First-principles data

At the r2SCAN level, CsUO3Br [P21/m] (remark: doubtful) shows a hole mass (harmonic mean over directions) of 5.121 m_e. At the r2SCAN level, YRu4Sn6 [I-42m] shows a vibrational free energy (50 K) of 26 meV/atom, a vibrational free energy (100 K) of 22 meV/atom, a vibrational free energy (200 K) of 0.0 meV/atom, a vibrational free energy (298 K) of -33 meV/atom, a vibrational free energy (600 K) of -179 meV/atom and a vibrational free energy (1000 K) of -431 meV/atom. At the r2SCAN level, N4Ti3W [Pm-3m] shows a density of 8.28 g/cm³, a cohesive energy of 6.59 eV/atom and a states at Fermi level of 0.49 per eV per atom. According to r²SCAN with HSE06 band edges, a nitrogen-on-oxygen substitution in double perovskite Ba2O6SbY has a zero phonon line (electron capture at charge 0) of 3.49 eV, a relaxation energy (electron capture at charge 0) of 1.11 eV, a mean phonon energy (electron capture at charge 0) of 50 meV, a lower bound on the Huang Rhys factor (electron capture at charge 0) of 21.9 and an emission peak if radiative (electron capture at charge 0) of 2.38 eV. According to r2SCAN, AmGeO [R-3m] has an energy above hull of 0.0 meV/atom, a cohesive energy of 5.02 eV/atom, a density of 9.76 g/cm³ and a formation energy with spin-orbit coupling of -2.058 eV/atom. At the r2SCAN level, In6O12Re [R-3] shows a mean phonon frequency (In) of 163 cm-1, a mean phonon frequency (Re) of 190 cm-1 and a mean phonon frequency (O) of 423 cm-1. According to r²SCAN+U+rVV10 shifted to the HSE06 gap, Br6CoSn [C2/c] has a refractive index at 589 nm (along c) of 2.16, a refractive index at 589 nm (along b) of 2.19 and a refractive index at 589 nm (along a) of 2.20. In experiments on SiTe2 (phase not stated), the density is 4.39 g/cm³. According to r²SCAN+rVV10, SiTe2 (silicon ditelluride) [P2_1/c] has an energy above hull of 9 meV/atom, a cohesive energy of 3.35 eV/atom, a density of 4.62 g/cm³ and a formation energy with spin-orbit coupling of -0.065 eV/atom. According to MS-B86bl, C2Cr3N4Nb3 [P3m1] has a formation energy of -0.4 eV per atom. According to r²SCAN+rVV10 with HSE06 band edges, P63/mmc YCuO2(11-22) on I-4 ZnIn2Te4(100) has a valence offset (film less substrate) of -0.410 eV and a conduction offset (film less substrate) of 2.07 eV. According to r2SCAN, Ag3MnS4 [I-42m] has a net magnetic moment of 0.2 μB per atom. According to r²SCAN+U, LiMgCrF6 [P-31c] has a hole mass (in the ab plane) of 27 m_e and a hole mass (along c) of 17 m_e. According to r²SCAN+rVV10 with HSE06 band edges, cubic RuSi(110) deposited on trigonal SiO2(01-11) has a valence offset (film less substrate) of 4.06 eV and a conduction offset (film less substrate) of -3.11 eV. According to PBEsol+D4, AuCs2H5 [I4mm] has a volume of 21 Å³ per atom. According to r²SCAN+rVV10, Ba2O9P2Te [P-1] has a calculated band gap of 4.1 eV. According to r2SCAN, GeSi7C8 [P3m1] has a density of 3.60 g/cm³, an energy above competing phases of 56 meV/atom and a cohesive energy of 6.29 eV/atom. According to r²SCAN+rVV10, BaGeSe4Zn [Ama2] has a rms displacement at 298 K (Ge, a) of 0.113 Å, a rms displacement at 298 K (Ge, b) of 0.111 Å, a rms displacement at 298 K (Ge, c) of 0.094 Å, a rms displacement at 298 K (Se, a) of 0.118 Å, a rms displacement at 298 K (Se, b) of 0.119 Å and a rms displacement at 298 K (Se, c) of 0.114 Å. At the r2SCAN level, NiPt4Zn3 [I4/mmm] shows a mean Bader charge (Ni) of 0.43 e, a mean Bader charge (Pt) of -0.61 e and a mean Bader charge (Zn) of 0.67 e. At the r2SCAN level, A15 HgTi3 shows a net magnetic moment of 0.0 μB per atom. At the r²SCAN+U level, cubic potassium hexafluoromanganate(IV) shows an electron density of states mass of 5.6 m_e, an effective density of conduction states at 300 K of 3.3e+20 per cm³, a distance to the next conduction band of its spin of 0.07 eV, a hole mass of 9.8 m_e, a hole density of states mass of 9.9 m_e and an effective density of valence states at 300 K of 7.8e+20 per cm³. According to G0W0 with spin-orbit coupling, AuCsKPb3RbSn [P2_1/m] has a calculated band gap of 1.1 eV. At the r²SCAN+U level, F4SnV [Cmmm] shows an electron mass (along c) of 0.38 m_e, an electron mass (along b) of 0.74 m_e and an electron mass (along a) of 7.5 m_e. At the r2SCAN level, CsHgBeF6 [C2] shows a mean Bader charge (Cs) of 0.96 e, a mean Bader charge (Hg) of 1.61 e, a mean Bader charge (Be) of 1.78 e and a mean Bader charge (F) of -0.72 e. At the r²SCAN+rVV10 level, C6H2N14O4 [P2_1/c] shows a formation energy of 0.2 eV per atom. At the r2SCAN level, wurtzite ZnTe [P63mc] (+5.4% shear strain between [1-100] and [11-20]) shows a mean distance to the nearest neighbour of 2.631 Å, a shortest distance from Zn to its first shell of neighbours of 2.631 Å and a longest distance from Zn to its first shell of neighbours of 2.665 Å. According to r²SCAN+rVV10, Re(0001)/TaN(11−20) (ε-TaN structure) has a work of separation of 3.13 J/m², a work of adhesion (at most twice the metal's surface energy) of 3.13 J/m², a contact angle of 91.4 degrees and a spacing of 1.92 Å. According to r2SCAN, a defect pair of a zinc-on-aluminum substitution and a carbon-on-aluminum substitution in α-aluminum oxide (remark: C_Al–Zn_Al(-3) has rearranged away from the named sites; the host may rearrange around C_Al–Zn_Al(-3); the host may rearrange around C_Al(-2)) has a binding energy (positive if they attract) (C_Al(-2) + Zn_Al(-1) → C_Al–Zn_Al(-3)) of 0.11 eV. At the r2SCAN level, Ga3Ir2Ni [P-3m1] shows a states at the Fermi level per eV per atom of its element (Ni 3d) of 0.39, a states at the Fermi level per eV per atom of its element (Ir 5d) of 0.26, a states at the Fermi level per eV per atom of its element (Ga 4s) of 0.053 and a states at the Fermi level per eV per atom of its element (Ga 4p) of 0.11. According to r²SCAN+rVV10 with HSE06 band edges, Ag vacancy in AgCd2GaSe4 [I-42m] (in the growth that favours it most) has a formation energy with Fermi level at valence band top (charge +1) of 1.45 eV, a formation energy with Fermi level at valence band top (charge 0) of 1.04 eV and a formation energy with Fermi level at valence band top (charge -1) of 1.10 eV. At the r²SCAN+rVV10 level, hexagonal Ti5Si3(10-10) on a tetragonal Ba4Sb2O(001) substrate shows a shortest distance across of 2.66 Å and an interface dipole of 1.41 eV. According to PBEsol, CuV [P2_1/m] has a formation energy of 0.0 eV per atom. At the r²SCAN+rVV10 level, defect chalcopyrite cadmium gallium telluride shows a mean Bader basin volume (Cd) of 24.1 Å³, a mean Bader basin volume (Ga) of 18.2 Å³ and a mean Bader basin volume (Te) of 40.8 Å³.